CoFeSc6 (space group I4/mmm, tetragonal) | r2SCAN | total spin moment: 3.13 μB/formula unit
sarcopside-type iron(II) phosphate | HSE06 (remark: the magnetic order is undecided) | magnetic moment: 4.00 μB/formula unit
Al3Fe5 (space group Im-3m, cubic) | PBEsol+SOC | magnetic moment per formula unit: 4.38 μB
HfV (space group P-6m2, hexagonal) | PBEsol (remark: another spin order may be lower) | total magnetic moment: 1.07 μB/formula unit
LaMn2Si2 (space group I4/mmm, tetragonal) | r2SCAN | M_tot: 0.00 μB per formula unit
Ag4KNaO8V2 (space group P-1, triclinic) | r2SCAN+rVV10 | magnetic moment: 0.00 μB/formula unit
Ir2Mn6N (space group I4/mmm, tetragonal) | r2SCAN | total spin moment per formula unit: 0.00 μB
C4K3Pt2Rb (space group P21/m, monoclinic) | r2SCAN+rVV10 | M_tot: 0.00 μB per formula unit
AsCuNpO (space group P4/nmm, tetragonal) | LDA (remark: another spin order may be lower) | magnetic moment: 3.08 μB/formula unit
Al5Pd2Pt8Sc5 (space group I4/m, tetragonal) | PBE | magnetic moment: 0.00 μB/formula unit
Fe13Mn3 (space group P4/mmm, tetragonal) | PW91 (remark: another spin order may be lower) | net moment per formula unit: 30.56 μB
Ba2Cl2Cu3O4 (space group I4/mmm, tetragonal) | vdW-DF3-opt2 | M_tot per f.u.: 0.80 μB
Cu16MgS32Si8Zn7 (space group Cm, monoclinic) | r2SCANh | M_tot per f.u.: 0.00 μB
Br4CoK2 (space group P21/m, monoclinic) | r2SCAN | net moment: 0.00 μB/formula unit
KMoNbO6Sr (space group Fddd, orthorhombic) | r2SCAN | magnetic moment: 0.00 μB per formula unit
Ba2CrO5SV (space group I4mm, tetragonal) | PBEsol+SOC (remark: not the ground state) | net magnetic moment: 2.99 μB per formula unit